Computed values

With r2SCAN+rVV10, we obtain for Se2S [C2, no. 5] (for T = 600 K) a phonon thermal conductivity of 0.91 W/m·K, a lattice contribution to thermal conductivity in the isotopically pure limit of 0.92 W/m·K, a lattice thermal conductivity at a grain size of 100 nm of 0.82 W/m·K, a lattice thermal diffusivity α_L of 0.59 mm²/s, a constant-volume heat capacity of 1.56 MJ/(m³ K) and a heat-capacity-weighted anharmonic linewidth (% of frequency) of 7.5.
With r2SCAN+U, we obtain for RhCoAgF6 [P312, no. 149] (for T = 300 K) a phonon thermal conductivity of 1.9 W/m·K, a lattice contribution to thermal conductivity in the isotopically pure limit of 1.9 W/m·K, a lattice thermal conductivity at a grain size of 100 nm of 1.6 W/m·K, a lattice thermal diffusivity α_L of 0.77 mm²/s, a constant-volume heat capacity of 2.50 MJ/(m³ K) and a heat-capacity-weighted anharmonic linewidth (% of frequency) of 3.0.
With r2SCAN+rVV10, we obtain for Al2SrSb2 [R-3m, no. 166] (for T = 600 K) a κ_ph ∥ a of 4.8 W/m·K, a lattice contribution to the b-axis thermal conductivity of 4.8 W/m·K and a lattice thermal conductivity along [001] of 4.0 W/m·K.
Calculations on GeVO4 [I41md, no. 109] (for T = 600 K) with r2SCAN+U yield a phonon thermal conductivity of 8.7 W/m·K, a lattice contribution to thermal conductivity in the isotopically pure limit of 8.7 W/m·K, a lattice thermal conductivity at a grain size of 100 nm of 6.5 W/m·K, a lattice thermal diffusivity α_L of 2.2 mm²/s, a constant-volume heat capacity of 3.92 MJ/(m³ K) and a heat-capacity-weighted anharmonic linewidth (% of frequency) of 3.6.
With r2SCAN+U, we obtain for Ca2BiCrO6 [P21/m] (at 600 K) a κ_ph ∥ a of 1.9 W/m·K, a lattice contribution to the b-axis thermal conductivity of 2.2 W/m·K and a lattice thermal conductivity along [001] of 2.0 W/m·K.
With r²SCAN, we obtain for AuBi2GdO6 [P2/m, no. 10] (for T = 600 K) a κ_ph ∥ a of 2.5 W/m·K, a lattice contribution to the b-axis thermal conductivity of 3.0 W/m·K and a lattice thermal conductivity along [001] of 3.0 W/m·K.
With r2SCAN+rVV10, we obtain for GeTeSe [P21/m, no. 11] (for T = 300 K) a κ_ph ∥ a of 0.78 W/m·K, a lattice contribution to the b-axis thermal conductivity of 2.9 W/m·K and a lattice thermal conductivity along [001] of 0.86 W/m·K.
Calculations on demicheleite-(I) (BiSI) (for T = 600 K) with r2SCAN+rVV10 yield a phonon thermal conductivity of 0.60 W/m·K, a lattice contribution to thermal conductivity in the isotopically pure limit of 0.60 W/m·K, a lattice thermal conductivity at a grain size of 100 nm of 0.54 W/m·K, a lattice thermal diffusivity α_L of 0.45 mm²/s, a constant-volume heat capacity of 1.33 MJ/(m³ K) and a heat-capacity-weighted anharmonic linewidth (% of frequency) of 5.0.
Calculations on Ca5Te4Se [Immm] (at 600 K) with r2SCAN+rVV10 yield a phonon thermal conductivity of 3.3 W/m·K, a lattice contribution to thermal conductivity in the isotopically pure limit of 3.4 W/m·K, a lattice thermal conductivity at a grain size of 100 nm of 2.2 W/m·K, a lattice thermal diffusivity α_L of 2.5 mm²/s, a constant-volume heat capacity of 1.34 MJ/(m³ K) and a heat-capacity-weighted anharmonic linewidth (% of frequency) of 4.5.
Calculations on SrIn2As2 [P63/mmc] (at 300 K) with r2SCAN+rVV10 yield a phonon thermal conductivity of 5.4 W/m·K, a lattice contribution to thermal conductivity in the isotopically pure limit of 5.4 W/m·K, a lattice thermal conductivity at a grain size of 100 nm of 3.4 W/m·K, a lattice thermal diffusivity α_L of 3.8 mm²/s, a constant-volume heat capacity of 1.42 MJ/(m³ K) and a heat-capacity-weighted anharmonic linewidth (% of frequency) of 0.90.
With r²SCAN, we obtain for LiBC [P63/mmc, no. 194] (for T = 600 K) a κ_ph ∥ a of 71 W/m·K, a lattice contribution to the b-axis thermal conductivity of 71 W/m·K and a lattice thermal conductivity along [001] of 11 W/m·K.
Calculations on Cr4ZnCuSe8 [F-43m, no. 216] (for T = 600 K) with r²SCAN (remark: metallic, and in good metals electrons carry most of the heat; the lattice part leaves out scattering by electrons, so may be too high) yield a phonon thermal conductivity of 5.0 W/m·K, a lattice contribution to thermal conductivity in the isotopically pure limit of 5.1 W/m·K, a lattice thermal conductivity at a grain size of 100 nm of 3.2 W/m·K, a lattice thermal diffusivity α_L of 2.5 mm²/s, a constant-volume heat capacity of 1.99 MJ/(m³ K) and a heat-capacity-weighted anharmonic linewidth (% of frequency) of 1.7.
With r²SCAN, we obtain for Mg5BaAs4 [P-3m1, no. 164] (for T = 300 K) a phonon thermal conductivity of 1.4 W/m·K, a lattice contribution to thermal conductivity in the isotopically pure limit of 1.4 W/m·K, a lattice thermal conductivity at a grain size of 100 nm of 1.2 W/m·K, a lattice thermal diffusivity α_L of 0.88 mm²/s, a constant-volume heat capacity of 1.61 MJ/(m³ K) and a heat-capacity-weighted anharmonic linewidth (% of frequency) of 4.0.
Calculations on ZnLa2S4 [Pnma, no. 62] (for T = 600 K) with r2SCAN+rVV10 yield a phonon thermal conductivity of 1.1 W/m·K, a lattice contribution to thermal conductivity in the isotopically pure limit of 1.1 W/m·K, a lattice thermal conductivity at a grain size of 100 nm of 0.91 W/m·K, a lattice thermal diffusivity α_L of 0.76 mm²/s, a constant-volume heat capacity of 1.49 MJ/(m³ K) and a heat-capacity-weighted anharmonic linewidth (% of frequency) of 5.1.
With r2SCAN+rVV10, we obtain for Y3LaSe6 [P21/m, no. 11] (for T = 600 K) a phonon thermal conductivity of 1.4 W/m·K, a lattice contribution to thermal conductivity in the isotopically pure limit of 1.4 W/m·K, a lattice thermal conductivity at a grain size of 100 nm of 1.2 W/m·K, a lattice thermal diffusivity α_L of 0.93 mm²/s, a constant-volume heat capacity of 1.52 MJ/(m³ K) and a heat-capacity-weighted anharmonic linewidth (% of frequency) of 2.7.
Calculations on MgAgAsO4 [I-4, no. 82] (for T = 300 K) with r²SCAN yield a phonon thermal conductivity of 1.9 W/m·K, a lattice contribution to thermal conductivity in the isotopically pure limit of 1.9 W/m·K, a lattice thermal conductivity at a grain size of 100 nm of 1.5 W/m·K, a lattice thermal diffusivity α_L of 0.94 mm²/s, a constant-volume heat capacity of 2.01 MJ/(m³ K) and a heat-capacity-weighted anharmonic linewidth (% of frequency) of 4.1.
With r2SCAN+U, we obtain for VCr2InO6 [R3, no. 146] (for T = 600 K) a κ_ph ∥ a of 5.3 W/m·K, a lattice contribution to the b-axis thermal conductivity of 5.3 W/m·K and a lattice thermal conductivity along [001] of 5.6 W/m·K.
Calculations on BaMnAs2O8 [C2/m, no. 12] (for T = 600 K) with r2SCAN+U yield a phonon thermal conductivity of 1.4 W/m·K, a lattice contribution to thermal conductivity in the isotopically pure limit of 1.4 W/m·K, a lattice thermal conductivity at a grain size of 100 nm of 1.4 W/m·K, a lattice thermal diffusivity α_L of 0.53 mm²/s, a constant-volume heat capacity of 2.68 MJ/(m³ K) and a heat-capacity-weighted anharmonic linewidth (% of frequency) of 7.6.
Calculations on Sr2Ti4O9F2 [C2/m] (at 300 K) with r²SCAN yield a phonon thermal conductivity of 2.5 W/m·K, a lattice contribution to thermal conductivity in the isotopically pure limit of 2.5 W/m·K, a lattice thermal conductivity at a grain size of 100 nm of 2.2 W/m·K, a lattice thermal diffusivity α_L of 0.96 mm²/s, a constant-volume heat capacity of 2.62 MJ/(m³ K) and a heat-capacity-weighted anharmonic linewidth (% of frequency) of 4.6.
With r2SCAN+U+rVV10, we obtain for TiOBr [Pmmn, no. 59] (for T = 300 K) a phonon thermal conductivity of 9.1 W/m·K, a lattice contribution to thermal conductivity in the isotopically pure limit of 9.2 W/m·K, a lattice thermal conductivity at a grain size of 100 nm of 6.5 W/m·K, a lattice thermal diffusivity α_L of 4.9 mm²/s, a constant-volume heat capacity of 1.86 MJ/(m³ K) and a heat-capacity-weighted anharmonic linewidth (% of frequency) of 1.8.
Calculations on WCoSmNaO6 [P21, no. 4] (for T = 600 K) with r2SCAN+U yield a phonon thermal conductivity of 2.1 W/m·K, a lattice contribution to thermal conductivity in the isotopically pure limit of 2.1 W/m·K, a lattice thermal conductivity at a grain size of 100 nm of 1.8 W/m·K, a lattice thermal diffusivity α_L of 0.65 mm²/s, a constant-volume heat capacity of 3.29 MJ/(m³ K) and a heat-capacity-weighted anharmonic linewidth (% of frequency) of 6.0.
Calculations on Eu2BN2Br [R-3m, no. 166] (for T = 300 K) with r²SCAN yield a κ_ph ∥ a of 5.7 W/m·K, a lattice contribution to the b-axis thermal conductivity of 5.7 W/m·K and a lattice thermal conductivity along [001] of 2.7 W/m·K.
With r²SCAN, we obtain for AgGeSbO5 [C2/c] (at 300 K) a κ_ph ∥ a of 3.0 W/m·K, a lattice contribution to the b-axis thermal conductivity of 2.5 W/m·K and a lattice thermal conductivity along [001] of 2.6 W/m·K.
With r2SCAN+U, we obtain for VB4O7 [Cmcm, no. 63] (for T = 300 K) a κ_ph ∥ a of 30 W/m·K, a lattice contribution to the b-axis thermal conductivity of 29 W/m·K and a lattice thermal conductivity along [001] of 34 W/m·K.
Calculations on Ce4N2Se3 [C2/c, no. 15] (for T = 600 K) with r²SCAN yield a phonon thermal conductivity of 1.2 W/m·K, a lattice contribution to thermal conductivity in the isotopically pure limit of 1.2 W/m·K, a lattice thermal conductivity at a grain size of 100 nm of 0.98 W/m·K, a lattice thermal diffusivity α_L of 0.70 mm²/s, a constant-volume heat capacity of 1.67 MJ/(m³ K) and a heat-capacity-weighted anharmonic linewidth (% of frequency) of 3.0.
With r2SCAN+U, we obtain for NiBi2O6 [Pnnm, no. 58] (for T = 300 K) a κ_ph ∥ a of 9.5 W/m·K, a lattice contribution to the b-axis thermal conductivity of 20 W/m·K and a lattice thermal conductivity along [001] of 10 W/m·K.
With r²SCAN, we obtain for monoclinic WY2O6 (for T = 600 K) a κ_ph ∥ a of 2.6 W/m·K, a lattice contribution to the b-axis thermal conductivity of 3.1 W/m·K and a lattice thermal conductivity along [001] of 2.5 W/m·K.
With r²SCAN, we obtain for Ca2P2O7 [P21/c] (at 300 K) a κ_ph ∥ a of 1.3 W/m·K, a lattice contribution to the b-axis thermal conductivity of 1.3 W/m·K and a lattice thermal conductivity along [001] of 1.4 W/m·K.
With r2SCAN+U, we obtain for Ni2BiYO6 [R3, no. 146] (for T = 600 K) a phonon thermal conductivity of 3.9 W/m·K, a lattice contribution to thermal conductivity in the isotopically pure limit of 3.9 W/m·K, a lattice thermal conductivity at a grain size of 100 nm of 2.8 W/m·K, a lattice thermal diffusivity α_L of 1.2 mm²/s, a constant-volume heat capacity of 3.26 MJ/(m³ K) and a heat-capacity-weighted anharmonic linewidth (% of frequency) of 3.9.
With r²SCAN, we obtain for Hf2Gd2O5S2 [I4/mmm, no. 139] (for T = 600 K) a κ_ph ∥ a of 4.1 W/m·K, a lattice contribution to the b-axis thermal conductivity of 4.1 W/m·K and a lattice thermal conductivity along [001] of 2.0 W/m·K.
Calculations on TiLuO3 [Pnma, no. 62] (for T = 600 K) with r2SCAN+U yield a κ_ph ∥ a of 2.7 W/m·K, a lattice contribution to the b-axis thermal conductivity of 2.4 W/m·K and a lattice thermal conductivity along [001] of 2.4 W/m·K.
Calculations on HfS2 [Fd-3m, no. 227] (for T = 300 K) with r²SCAN yield a phonon thermal conductivity of 5.0 W/m·K, a lattice contribution to thermal conductivity in the isotopically pure limit of 5.0 W/m·K, a lattice thermal conductivity at a grain size of 100 nm of 2.7 W/m·K, a lattice thermal diffusivity α_L of 3.1 mm²/s, a constant-volume heat capacity of 1.62 MJ/(m³ K) and a heat-capacity-weighted anharmonic linewidth (% of frequency) of 2.7.